Simulation summary

Formula; Space group; Method; Remark; Calculated band gap in the cell [eV]
trigonal erbium oxyselenide; P-3m1, trigonal; HSE06, without spin-orbit coupling; 4f levels left out; 3.10
tetragonal MgHg2Cd2Te5; I-4m2, tetragonal; HSE06, with r2SCAN's spin-orbit correction; -; 0.81
orthorhombic Ba2CdTe3; Pnma, orthorhombic; HSE06, with r2SCAN's spin-orbit correction; -; 1.97